We ran r²SCAN on ZrTaCo2 [Amm2] and found that its saturation magnetization is 0.018 T and its spin polarisation P(EF) is -18 %. When trigonal CrZnTlF6 [P312] is calculated with r2SCAN+U, the Cr-projected spin moment magnitude from a calculation with spin-orbit coupling is 2.42 μB and the net spin magnetic moment including spin–orbit interaction is 3.00 μB per formula unit. When trigonal NbLiNaBr6 [P-31c] is calculated with HSE06, the maximum absolute site-projected moment within Nb spheres is 0.70 μB. When triclinic HgCu2Br2ClI [P1] is calculated with LAK (remark: doubtful: it includes the strain energy of another functional's geometry), the E_mix (ref. Cu2HgBr3I and Cu2HgCl3I, both P1) is -0.779 meV atom⁻¹.